Calculated properties

Crystal; Symmetry; Theory; Result
PrY₃Bi₈Ta₄O₂₈; P2/m; DFT (r2SCAN); unit cell volume (Z = 1) 647.2 Å³
Ti₃ZnAl; I4mm; DFT (r2SCAN); cell volume (10 atoms) 161.8 Å³
GaC₃H₇S₂; P1̄; r2SCAN+rVV10; cell volume (Z = 2) 287.6 Å³
EuMgPd; Pnma; BEEF-vdW; "unit cell volume (Z = 4) 295.1 Å³; volume per atom 24.59 Å³"
MgPtPdSi; F4̄3m; HSEsol; unit cell volume (Z = 4) 225.6 Å³
B8 barium oxide; -; DFT (LDA); volume of the unit cell (Z = 2) 78.10 Å³
Au₂CuSn; P4mm; DFT (PBEsol); conventional cell volume (4 atoms) 69.09 Å³
CSi3; P3m1; GFN1-xTB (tight binding); "unit cell volume 65.14 Å³; number of atoms in the cell 4; volume per atom 16.28 Å³"
HfRu₄Zn₂Ge; P4/mmm; DFT (r2SCAN); "volume of the unit cell 114.0 Å³; number of formula units Z 1; volume per atom 14.25 Å³"
β-quartz silica; -; PET-OMat-S (machine-learned potential); "cell volume V 126.2 Å³; number of formula units Z 3"
CaNiF₆; R3̄; SCAN+rVV10; "unit cell volume (hexagonal axes) 293.7 Å³; number of atoms in the cell 24"
BaZn₃Si; R3m; BEEF-vdW; "volume of the conventional unit cell (hexagonal axes, 15 atoms) 363.7 Å³; volume per atom 24.24 Å³"